First-principles data

Mg3N2 (P63/mmc), +1% biaxial strain in the (0001) plane
functional: PET-MAD-S 1.6 (machine-learned potential)
atomic volume: 13 A^3/atom

cubic In2O3, fluorine–gallium defect pair (F_i–Ga_In)
functional: r2SCAN
remark: Ga_In–F_i can rearrange into a lower defect; F_i can rearrange into a lower defect
E_b ((Ga_In–F_i)⁰ formed from Ga_In⁰ + F_i⁰, positive = bound): 0.37 eV
E_b ((Ga_In–F_i)⁻¹ formed from Ga_In⁰ + F_i⁻¹, positive = bound): 0.16 eV

tetragonal Ca4As2O(001) covered by tetragonal CoPt(101)
functional: r2SCAN+rVV10
remark: this method failed a lab check: work of separation
interface separation energy: 1.63 J m-2

YSc3O6 (P21/m), Zr on Y's site
functional: r2SCAN with HSE06 band edges
remark: further charges may be stable
photoluminescence linewidth at 300 K for recombination of a valence-band hole with the defect in charge state 0: 0.59 eV

RuAsSe (P2_1/c)
functional: HSE06
calculated smallest valence-to-conduction band separation at the same k-point: 1.59 eV
bandgap calculated with spin–orbit coupling (SOC): 1.23 eV

Au2AgMg (I4/mmm)
functional: r2SCAN
4d-projected electron count per Ag site in the occupied bands: 9.9
band center ε_4d − E_F of occupied Ag states: -5.01 eV
5d-projected electron count per Au site in the occupied bands: 9.8
band center ε_5d − E_F of occupied Au states: -4.73 eV

CuSrRbF6 (Imma)
functional: r2SCAN shifted to the HSE06 gap
refractive index n_a at 589 nm: 1.61
b-axis refractive index at 589 nm: 1.58
n (E ∥ c, λ = 589 nm): 1.60

Ba2OS (Pnma)
functional: r2SCAN+rVV10
size of the S NMR quadrupolar coupling C_Q: 2.77 MHz
highest pure quadrupole resonance frequency of sulfur: 1.52 MHz

trigonal Te(10-10) on a cubic CsBr(110) substrate
functional: r2SCAN+rVV10 with HSE06 band edges
valence band offset (Te relative to CsBr): 1.95 eV
conduction band offset (Te relative to CsBr): -3.20 eV

rhombohedral perovskite NbKO3, indium incorporated on the niobium sublattice (InNb), 1 in 7
functional: HSE06
remark: doubtful
total spin magnetic moment of the cell: 2 Bohr magnetons

Pt2TaMg (Pmm2)
functional: r2SCAN
E_f: -0.8 eV/atom

BSb3N (P321)
functional: r2SCAN
E_f: -0.5 eV/atom

Ba2MnNbO6 (C2/c), at 300 K
functional: r2SCAN+U
wavenumber below which modes carry 50% of the heat in a polycrystal with 100 nm grains: 73 cm-1
wavenumber below which modes carry 90% of the heat in a polycrystal with 100 nm grains: 257 cm-1

Sr3Ag7Ge4 (C2/m)
functional: r2SCAN
D(E_F): 0.35 per eV per atom

τ-Co20Ti3B6
functional: r2SCAN
magnetic moment per atom: 0.8 μB per atom
expt.: Co20Ti3B6 (phase not stated): saturation moment per atom 0.469 μB (4.2 K, at 1.8 T)

Zn3CaSr (Cmcm)
functional: r2SCAN
real part of the dielectric function at 633 nm: -12
optical dielectric constant (imaginary part, 633 nm): 8.6

P-3m1 HfSe2(0001) on P63/mmc BaAgSb(0001)
functional: r2SCAN+rVV10 with HSE06 band edges
valence band offset (HfSe2 relative to BaAgSb): -1.00 eV
conduction band offset (HfSe2 relative to BaAgSb): -0.361 eV

Mo5B3 (I4/mcm)
functional: r2SCAN
remark: metallic, and in good metals electrons carry most of the heat
K/G: 1.74
longitudinal sound velocity: 7.78 km/s
transverse sound velocity: 4.44 km/s
average sound velocity: 4.93 km/s
Debye temperature: 646 K
κ_min: 1.8 W/(m·K)

CrIn2Tl2Cl6 (C2/m)
functional: r2SCAN+U+rVV10 shifted to the HSE06 gap
index of refraction at 589 nm for light polarized 44° from the c-axis: 2.08
refractive index at 589 nm for light polarized at 28° to a: 2.09
b-axis refractive index at 589 nm: 2.19

ZrHfS4 (C2/m)
functional: r2SCAN+rVV10
in-plane electron effective mass: 0.44 mₑ
n-type DOS effective mass: 1.2 mₑ
effective DOS N_c (T = 300 K): 3.5e+19 cm^-3
energy separation to the next conduction band: 0.32 eV
m_h*: 0.88 mₑ
effective hole mass in the layer plane: 1.9 mₑ

AcCsSe2 (P6_3/mmc)
functional: SevenNet-l3i5 (machine-learned potential)
lowest zone-centre optic mode frequency (negative when imaginary): 19.90 cm-1

Al3Fe (P4_2/mnm)
functional: r2SCAN
ω_LO,max: 472 cm-1

zinc-blende CdS (F-43m)
functional: r2SCAN
largest component of the Pockels tensor: 3.93 pm/V
maximum n³r: 50.6 pm/V
maximum electro-optic figure of merit n³r/ε (ε along the field): 5.57 pm/V
refractive index: 2.344
expt.: refractive index 2.5 (hawleyite, at 589 nm)

Zr6IrSn2 (P-62m)
functional: r2SCAN
perceptual lightness L*: 76
a* value: 2
CIELAB b*: 3
metric chroma C*_ab: 3